Computed values

With r2SCANh, we obtain for AlSb$_3$O$_8$ [C2] a cell volume (Z = 2) of 303.8 Å³ and a volume per atom of 12.66 Å³. With PBE+U, we obtain for CaCo$_3$Mn$_4$O$_{12}$ [Im$\bar{3}$] a cell volume of 407.6 Å³ and a number of atoms in the cell of 40. Calculations on Ca3AgGa2 [Cmmm] with DFT-r2SCAN yield a cell volume (12 atoms) of 294.4 Å³. With DFT-PBEsol, we obtain for BaSrPdAg [C2] a cell volume of 238.0 Å³, a number of atoms in the cell of 8 and a volume per atom of 29.74 Å³. Calculations on CsRbO$_2$Cl [Cm] with SevenNet-0 (machine-learned potential) yield a cell volume of 311.3 Å³ and a number of formula units Z of 2. With BEEF-vdW, we obtain for VMoGe$_4$ [C2/m] a cell volume of 182.1 Å³ and a number of formula units Z of 2. Calculations on CsHTe$_3$ [P2$_1$] with r2SCAN+SOC yield a cell volume of 409.0 Å³ and a number of atoms in the cell of 10. With PET-MAD-S 1.6 (machine-learned potential), we obtain for Ga$_2$SeS$_4$ [I4/m] a cell volume (14 atoms) of 312.1 Å³ and a volume per atom of 22.29 Å³.